Simulation summary

Ba4SrMg5 (space group P4/mmm) by r2SCAN => volume 41.0 Å³ per atom
intermetallic Fe₅Ni₄ (space group I4/mmm, tetragonal) by PBEsol => current weighted mean free path at 300 K 53 nm, currents spin polarisation towards the majority 98 %